DFT results

With r2SCAN+U+rVV10, we obtain for BiMnF8 in #5 a maximum magnetic moment on an individual atom of 3.13 μ_B, a volume magnetization μ0M of 0.00 T and an energy of the lowest non-ferromagnetic order relative to the ferromagnetic state of -8 meV per magnetic atom.
With DFT-PBE, we obtain for Hf5GaSn2 in #140 a net magnetic moment μ of 0.00 Bohr magnetons per atom.
With DFT-PBEsol, we obtain for the (110) face of β-CoAl (4.0 Å thick film) an electronic DOS in a window of about ±0.2 eV centered on the Fermi energy of 1.340 states/eV per atom.
Calculations on MnNi2Be2 in #107 with r2SCAN+rVV10 yield a maximum magnetic moment on an individual atom of 3.38 μ_B, a volume magnetization μ0M of 0.00 T, a magnitude of the spin polarization at the Fermi level of 0.0 % and an energy of the lowest non-ferromagnetic order relative to the ferromagnetic state of -110 meV per magnetic atom.